Simulation summary

r²SCAN predicts that cubic rubidium hexaboride (RbB6) (space group Pm-3m) has a conventional cell volume (7 atoms) of 77.42 Å³. PET-OMAD-S (machine-learned potential) predicts that As4Te3 (space group R-3m) has a conventional cell volume (hexagonal axes) of 522.3 Å³ and a number of atoms in the cell of 21. SCAN predicts that monoclinic Au2GeS3 (space group Cc) has a conventional cell volume of 543.5 Å³ and a number of formula units Z of 4. r²SCAN gives monoclinic In3Ga3AsP5 (space group Pm) a conventional cell volume (Z = 2) of 588.0 Å³ and a volume per atom of 24.50 Å³. r²SCAN gives tetragonal MoCuNi2 (space group I4/mmm) a conventional cell volume of 95.08 Å³ and a number of atoms in the cell of 8. GGA-PBEsol gives orthorhombic Mg5CdS3Se3 (space group Pmm2) a conventional cell volume (Z = 1) of 231.1 Å³. r²SCAN predicts that tetragonal Sc4Pd4SnPb (space group P4/mnc) has a conventional cell volume (Z = 2) of 385.8 Å³. HSE gives orthorhombic ZnGeMoO6 (space group Pbcn) a conventional cell volume of 370.8 Å³ and a number of formula units Z of 4. r²SCAN predicts that tetragonal HfCuAl2 (space group P4/mmm) has a conventional cell volume (4 atoms) of 63.32 Å³ and a volume per atom of 15.83 Å³. r²SCAN+D3(BJ)-ATM predicts that cubic Ba4Au (space group Pm-3m) has a conventional cell volume (Z = 1) of 278.2 Å³. GGA-PBEsol predicts that tetragonal BaIrPtGa2 (space group P4/nmm) has a conventional cell volume of 199.9 Å³, a number of formula units Z of 2 and a volume per atom of 19.99 Å³. r²SCAN+rVV10 gives TiTa6W (space group Pm-3) a conventional cell volume of 141.9 Å³ and a number of atoms in the cell of 8. r²SCAN+rVV10 gives orthorhombic KAgPuS3 (space group Cmcm) a conventional cell volume (24 atoms) of 584.2 Å³. GGA-PBEsol predicts that tetragonal lanthanum diantimonide (LaSb2) (space group P4/nmm) has a conventional cell volume (Z = 2) of 175.4 Å³. PBE+D3(BJ) predicts that CdTe (space group P3m1) has a conventional cell volume of 77.99 Å³ and a number of formula units Z of 1. r²SCAN+rVV10 gives C8H4N2O2 (space group P21/c) a conventional cell volume (Z = 2) of 311.7 Å³.